Simulation summary

compound & space group & method & result \\
\hline
LiFeAlF6 & P42nm & r2SCAN+U & hull distance 0.0 meV/atom; calculated density 3.58 g/cm^3 \\
BaSiH6 & R-3m & r2SCAN & hull distance 12 meV/atom; crystal binding energy relative to isolated atoms 2.90 eV per atom; calculated density 3.31 g/cm^3 \\
MoUK2O6 & #139 & r2SCAN+U & hull distance 77 meV/atom; calculated density 6.01 g/cm^3 \\
Al2FeLi3O6 & #12 & r2SCAN+U & hull distance 22 meV/atom; calculated density 3.73 g/cm^3 \\
LiCaPaS4 & Imma & r2SCAN+rVV10 & hull distance 46 meV/atom; crystal binding energy relative to isolated atoms 5.19 eV per atom; calculated density 3.82 g/cm^3; energy of formation including the spin-orbit interaction -1.910 eV per atom \\
NaK3Cs2Br6 & #12 & r2SCAN+rVV10 & hull distance 52 meV/atom; crystal binding energy relative to isolated atoms 3.12 eV per atom; calculated density 3.26 g/cm^3 \\
Zn2La2O5 & #62 & r2SCAN & hull distance 52 meV/atom; crystal binding energy relative to isolated atoms 5.50 eV per atom; calculated density 6.49 g/cm^3 \\
Cu2NaF6 & #12 & r2SCAN & hull distance 0.0 meV/atom; crystal binding energy relative to isolated atoms 3.63 eV per atom; calculated density 3.96 g/cm^3 \\
Pu2BiK3S6 & #12 & r2SCAN+rVV10 & hull distance 0.0 meV/atom; crystal binding energy relative to isolated atoms 4.24 eV per atom; calculated density 5.19 g/cm^3; energy of formation including the spin-orbit interaction -1.594 eV per atom \\
Ca5GeBr12 & #12 & r2SCAN+rVV10 & hull distance 3 meV/atom; crystal binding energy relative to isolated atoms 3.83 eV per atom; calculated density 3.59 g/cm^3 \\
MoMnN2 & #57 & r2SCAN & hull distance 11 meV/atom; crystal binding energy relative to isolated atoms 5.24 eV per atom; calculated density 7.39 g/cm^3 \\
NpInTlCl6 & #102 & r2SCAN+rVV10 & hull distance 151 meV/atom; crystal binding energy relative to isolated atoms 3.68 eV per atom; calculated density 4.04 g/cm^3; energy of formation including the spin-orbit interaction -1.675 eV per atom \\
K3Tl3NiBr8 & R-3m & r2SCAN+U+rVV10 & hull distance 57 meV/atom; calculated density 4.38 g/cm^3; energy of formation including the spin-orbit interaction -1.213 eV per atom \\
C26H20B2Br2N4O4 & #2 & r2SCAN+rVV10 & hull distance 272 meV/atom; crystal binding energy relative to isolated atoms 5.27 eV per atom; calculated density 1.75 g/cm^3 \\
Ga2AgTlCl8 & #148 & r2SCAN+rVV10 & hull distance 0.0 meV/atom; crystal binding energy relative to isolated atoms 3.14 eV per atom; calculated density 3.99 g/cm^3; energy of formation including the spin-orbit interaction -1.281 eV per atom \\
Y3NS3 & P21/c & r2SCAN & hull distance 42 meV/atom; crystal binding energy relative to isolated atoms 5.97 eV per atom; calculated density 4.02 g/cm^3 \\
LiGaSiO4 & R3 & r2SCAN & hull distance 0.0 meV/atom; crystal binding energy relative to isolated atoms 5.52 eV per atom; calculated density 3.45 g/cm^3 \\
Ba2CuGaS4 & P21/m & r2SCAN & hull distance 7 meV/atom; crystal binding energy relative to isolated atoms 4.41 eV per atom; calculated density 4.57 g/cm^3 \\
C18H20MnN4O6S2 & #2 & r2SCAN+rVV10 & hull distance 191 meV/atom; crystal binding energy relative to isolated atoms 4.87 eV per atom; calculated density 1.67 g/cm^3 \\
AlNaB14 & #74 & r2SCAN & hull distance 0.0 meV/atom; crystal binding energy relative to isolated atoms 5.88 eV per atom; calculated density 2.68 g/cm^3 \\
C18H28N2O9 & #5 & r2SCAN+rVV10 & hull distance 223 meV/atom; crystal binding energy relative to isolated atoms 4.56 eV per atom; calculated density 1.41 g/cm^3 \\
C14H14N4 & #2 & r2SCAN+rVV10 & hull distance 230 meV/atom; crystal binding energy relative to isolated atoms 4.97 eV per atom; calculated density 1.38 g/cm^3 \\
CrCa2AsO6 & #11 & r2SCAN+U & hull distance 108 meV/atom; calculated density 4.75 g/cm^3 \\
YKRb2F6 & #14 & r2SCAN & hull distance 5 meV/atom; crystal binding energy relative to isolated atoms 4.75 eV per atom; calculated density 3.47 g/cm^3 \\
Sn2ZrF8 & #12 & r2SCAN+rVV10 & hull distance 50 meV/atom; crystal binding energy relative to isolated atoms 4.96 eV per atom; calculated density 4.34 g/cm^3; energy of formation including the spin-orbit interaction -3.139 eV per atom \\
Sc2CF2 & R-3m & r2SCAN+rVV10 & hull distance 21 meV/atom; crystal binding energy relative to isolated atoms 6.29 eV per atom; calculated density 3.58 g/cm^3 \\
NaMnPaSe4 & Imma & r2SCAN+rVV10 & hull distance 50 meV/atom; crystal binding energy relative to isolated atoms 4.48 eV per atom; calculated density 5.68 g/cm^3; energy of formation including the spin-orbit interaction -1.306 eV per atom \\
KCsBr2F2 & #107 & r2SCAN+rVV10 & hull distance 35 meV/atom; crystal binding energy relative to isolated atoms 3.04 eV per atom; calculated density 3.82 g/cm^3 \\
Sn7Ti3O20 & #65 & r2SCAN & hull distance 30 meV/atom; crystal binding energy relative to isolated atoms 5.40 eV per atom; calculated density 6.18 g/cm^3; energy of formation including the spin-orbit interaction -2.271 eV per atom \\
CuAsO4 & #15 & r2SCAN & hull distance 57 meV/atom; crystal binding energy relative to isolated atoms 3.98 eV per atom; calculated density 4.15 g/cm^3 \\
C24H18Cl2N2PdS2 & #2 & r2SCAN+rVV10 & hull distance 216 meV/atom; crystal binding energy relative to isolated atoms 5.14 eV per atom; calculated density 1.78 g/cm^3 \\
NaLuSiO4 & Pnma & r2SCAN & hull distance 0.0 meV/atom; crystal binding energy relative to isolated atoms 6.26 eV per atom; calculated density 5.45 g/cm^3 \\